Simulation summary

vdW-DF3-opt2 run on Hf3Te2 (I4/mmm) finished: barrier to sliding = 8.69 meV/Å², barrier to sliding, at the harder gap if there are two = 8.69 meV/Å²
r²SCAN run on SrNi2Al (R-3m, #166) finished: elastic constant (C11) = 155 GPa, elastic constant (C12) = 72.7 GPa, elastic constant (C13) = 23.5 GPa, elastic constant (C33) = 110 GPa, elastic constant (C44) = 17.0 GPa, elastic constant (C14) = 0.5 GPa
r2SCAN+rVV10 run on BeO(10-10) [P63mc] grown on BeSe(100) [F-43m] finished: work of separation = 0.775 J/m², shortest distance across = 1.61 Å, interface dipole = -1.62 eV
HSE06 run on FeIn2Cl8 (C2/m, #12) finished: sizes of the largest moments within atomic spheres (Fe) = 3.62 μB
r2SCAN with HSE06 band edges run on K5Y2Si4O13F (P21/m), F vacancy, in the growth that favours it most (remark: further charges may be stable) finished: formation energy with Fermi level at valence band top (charge +1) = -2.44 eV, formation energy with Fermi level at valence band top (charge 0) = 1.72 eV, formation energy with Fermi level at valence band top (charge -1) = 7.37 eV
r²SCAN run on TiMnRhGe (F-43m, #216), calculated at 300 K finished: median free path (heat carriers) = 29 nm, median speed (heat carriers) = 3.0 km/s, median lifetime (heat carriers) = 10 ps
r2SCAN+U shifted to the HSE06 gap run on TlMnGaF6 (P312, #149) finished: refractive index at long wavelengths = 1.53, electronic permittivity = 2.34, refractive index at 589 nm = 1.54, birefringence at long wavelengths = 0.002, birefringence at 589 nm = 0.003, Abbe number = 48
r²SCAN run on LaTiAsO (P4/nmm, #129) finished: plasma frequency = 2.88 eV, rms Fermi velocity = 3.42 ×10⁵ m/s, resistivity times mean free path = 20.7 ×10⁻¹⁶ Ω m², lowest plasma frequency = 0.36 eV, highest plasma frequency = 3.52 eV, resistivity times mean free path along best axis = 13.9 ×10⁻¹⁶ Ω m²
r²SCAN run on CaAg2Ge2 (I4/mmm, #139), As as a dilute alloying solute (remark: it replaces Ge) finished: heat of solution at saturation = 0.50 eV, change of volume = 2.1 Å³ per solute atom
r2SCAN with HSE06 band edges run on Ge(SeO3)2 (P21/c), Ga on Ge's site finished: emission width at 300 K (electron capture at charge 0) = 0.66 eV
r²SCAN run on non-crystalline Zr0.5Ti0.31Al0.19 (remark: a learned potential made the glass) finished: density = 5.43 g/cm³
HSE06 run on MgNbFeAl (F-43m, #216) finished: volume = 14.1 Å³ per atom
r2SCAN + spin-orbit coupling run on MgHg3S4 (P-43m, #215), electrons in the conduction band (remark: The undoped crystal's own electrons and holes change the coefficient by 10 μV/K or more up to 10¹⁸ per cm³ at 900 K, and the second set's often at heavier doping and lower temperature too. Those values hang on the gap, and on giving electrons and holes the same relaxation time. r2SCAN usually makes a gap too narrow. HSE06 gives these bands a gap of 1.36 eV) finished: Seebeck coefficient at 300 K (doping 1e+18 per cm³) = -219 μV/K, Seebeck coefficient at 300 K (doping 1e+19 per cm³) = -76 μV/K, Seebeck coefficient at 300 K (doping 1e+20 per cm³) = -24 μV/K
SevenNet-l3i5 (machine-learned potential) run on AgBiOSe (P4/nmm, #129) finished: lowest optical phonon at the zone centre (negative if imaginary) = 18.02 cm⁻¹
MN15 run on PbSnSe2 (R3m, #160) finished: calculated band gap = 1.84 eV
r²SCAN run on Lu3Al5O12 (Ia-3d), (100) surface, ending in half a plane of LuAl over 2 O, from the bulk band edges finished: surface ionization energy = 6.91 eV
r²SCAN run on Ti6Ni5Ir (C2/m, #12) finished: mean Bader basin volume (Ti) = 10.0 Å³, mean Bader basin volume (Ni) = 16.2 Å³, mean Bader basin volume (Ir) = 22.8 Å³
r2SCAN+rVV10 run on BaBiF5 (P21/c, #14) finished: energy of formation = -3.35 eV per atom
r²SCAN run on La3BO3N2(001) surface (Pnma, #62), outermost layer La, subsurface O finished: outer atoms move out from slab middle (La) = -0.34 Å
r²SCAN run on La2Cd3Sn3 (Pmmm, #47) finished: electrons per atom (filled shells, La 5d) = 2.7, band centre from the Fermi level (filled shells, La 5d) = -2.16 eV, electrons per atom (filled shells, La 4f) = 0.2, band centre from the Fermi level (filled shells, La 4f) = -1.25 eV, electrons per atom (filled shells, Cd 4d) = 9.9, band centre from the Fermi level (filled shells, Cd 4d) = -9.11 eV
r²SCAN run on YTiFe4 (F-43m, #216) finished: elastic constant (C11) = 194 GPa, elastic constant (C12) = 81.4 GPa, elastic constant (C44) = 74.9 GPa
r2SCAN+rVV10 run on KLiZn2Cl6 (C2/c, #15) finished: mean electron mass = 0.54 electron masses
r²SCAN run on Zr6In2H (Fm-3m, #225) finished: mean Bader basin volume (Zr) = 19.4 Å³, mean Bader basin volume (In) = 28.7 Å³, mean Bader basin volume (H) = 6.0 Å³
r²SCAN run on PtZn6Ga12 (R-3, #148) finished: mean Bader basin volume (Pt) = 24.5 Å³, mean Bader basin volume (Zn) = 15.6 Å³, mean Bader basin volume (Ga) = 17.7 Å³
r2SCAN+rVV10 run on boron-nitrogen-hydrogen glass (74 at.% B, 8 at.% N and 18 at.% H, 2.446 g/cm3) (remark: a learned potential made the glass; the glass is under strong stress; this method failed its lab check; its conductivities tend to be low) finished: Allen-Feldman thermal conductivity (600 K) = 2.09 W/(m K)
r²SCAN run on Ca2(SO4)(OH)2 (C2/c) finished: hole mass (at 8° from c) = 4.4 m_e, hole mass (along b) = 8.7 m_e, hole mass (at 8° from the normal to the bc plane) = 12 m_e
r2SCAN+rVV10 run on indium(III) iodide (InI3) (C2/c, #15) finished: energy above hull = 54 meV/atom, cohesive energy = 2.31 eV/atom, density = 4.53 g/cm³, formation energy with spin-orbit coupling = -0.551 eV/atom [experiment: InI3 (P21/c): cohesive energy 2.06 eV per atom (heats of formation), formation enthalpy -238 kJ/mol (298 K); InI3 (monoclinic, P21/c): density 4.69 g/cm³ (298 K)]
r2SCAN+U run on Ge2VO6 (P21/c, #14) finished: energy above hull = 95 meV/atom, density = 4.34 g/cm³
HSE06 run on Cd3Hg2Zn3S8 (P3m1), -1% uniaxial strain along [0001] finished: calculated band gap = 1.65 eV
HSE06 run on Ga2AlAsTe3(010) surface (Cm, #8), film thickness 10.2 Å finished: calculated band gap = 1.29 eV
HSE06 run on LaAcNpN4 (I4mm) finished: calculated band gap = 2.03 eV
r²SCAN run on Mg8Ag2Au (C2/m, #12) finished: reflectance (450 nm) = 78 %, reflectance (550 nm) = 80 %, reflectance (633 nm) = 80 %, reflectance (650 nm) = 79 %